First-principles data

| Formula | Space group | Method | Lowest bright exciton energy [eV] |
|---|---|---|---|
| rhombohedral SbRhF$_6$ | R$\bar{3}$, #148 | G0W0+BSE | 3.099 |